B19 TiPt in Pmma was studied in DFT (PBE), where its cell volume V (4 atoms) equals 62.76 Å³.

Within DFT (PBE), monoclinic TaWSi4 in C2/m is found to have a volume of the unit cell (Z = 2) of 170.2 Å³ and a volume per atom of 14.18 Å³.

RaHfF6 in R-3 was studied in r²SCAN+rVV10, where its cell volume V (hexagonal axes) equals 364.3 Å³, its number of formula units Z equals 3 and its volume per atom equals 15.18 Å³.

Within r2SCAN meta-GGA, hexagonal MnFe6P4 in P-6m2 is found to have a volume of the conventional unit cell (11 atoms) of 125.8 Å³.